{"compound": "CaRuVO₆", "space_group": "P3̄1c", "method": "DFT-r2SCAN", "energy offset ΔE to the next same-spin valence band [eV]": 0.00}
{"compound": "CaGdAgF₆", "space_group": "P6̄", "method": "DFT-r2SCAN", "energy offset ΔE to the next same-spin valence band [eV]": 0.00}
{"compound": "Rb₂ZnPu₃O₁₂", "space_group": "R3̄m", "method": "DFT-r2SCAN", "energy offset ΔE to the next same-spin valence band [eV]": 0.46}
{"compound": "K₃LiIrO₄", "space_group": "C2/c", "method": "DFT-r2SCAN", "energy offset ΔE to the next same-spin valence band [eV]": 0.00}
{"compound": "ZnNiP₂O₇", "space_group": "P2₁/c", "method": "r2SCAN+U", "energy offset ΔE to the next same-spin valence band [eV]": 0.00}
{"compound": "RbSrPdF₆", "space_group": "Imma", "method": "DFT-r2SCAN", "energy offset ΔE to the next same-spin valence band [eV]": 0.66}